DFT results

Compound; Space group; System; Functional; Result
H14B12O12; P21/c, no. 14; -; r2SCAN+rVV10; "H 1s orbital occupancy per atom 0.4; occupied H 1s band centre relative to the VBM -8.46 eV; B 2p orbital occupancy per atom 1.9; occupied B 2p band centre relative to the VBM -5.22 eV; O 2p orbital occupancy per atom 4.9; occupied O 2p band centre relative to the VBM -5.35 eV"
AcCuF6; C2/m; at 5 GPa; HSE06; net magnetic moment μ 0.0 μB/atom
MnP-type PtGe; Pnma; -; r2SCAN+rVV10; "crystallographic density D_x 13.71 g/cm3; E_compound − E_competing phases -36 meV/atom; E_coh 5.57 eV per atom; total density of states (TDOS) at E_F 0.23 per eV per atom"
GaPd6Te; P4/mmm, no. 123; -; r2SCAN; bulk modulus B 159 GPa
Ag4MgBa2Ge3; P-4m2, no. 115; -; r2SCAN; atomic volume 24 Å3/atom
Li2HCl; R-3m, no. 166; ε_biax = +3% in the (0001) plane; SCAN; atomic volume 14 Å3/atom
MnY2SbO7; Imma, no. 74; -; r2SCAN+U; theoretical E_g 0.4 eV
CuSc2Si; Amm2, no. 38; -; r2SCAN; "Cu–Si nearest-neighbor distance 2.42 angstrom; Sc–Cu nearest-neighbor distance 2.79 angstrom; Sc–Si nearest-neighbor distance 2.79 angstrom"